Computed values

* InGaTe2 [I222]: DFT (PBE) conventional cell volume 494.7 Å³, number of atoms in the cell 16, volume per atom 30.92 Å³
* La₃Y₂LuSe₃S₃ [No. 8]: r2SCAN+SOC conventional cell volume (24 atoms) 584.4 Å³
* LaNaO₂ [No. 166]: DFT (PBEsol) volume of the unit cell (hexagonal axes) 237.7 Å³, number of atoms in the cell 12, volume per atom 19.81 Å³
* Ba₂Zn(PO₄)₂ [No. 164]: r2SCAN meta-GGA volume of the unit cell (Z = 1) 204.1 Å³
* YHfCu [I4/mmm]: r2SCAN meta-GGA unit cell volume 266.3 Å³, number of formula units Z 4
* Mg5Se4Te [I-4m2]: PET-MAD-S 1.6 (machine-learned potential) conventional cell volume 554.6 Å³, number of atoms in the cell 20, volume per atom 27.73 Å³
* NbRu₂In [No. 225]: optPBE-vdW conventional cell volume 261.5 Å³, number of formula units Z 4
* LaAuS₂ [No. 7]: optPBE-vdW unit cell volume (Z = 2) 231.1 Å³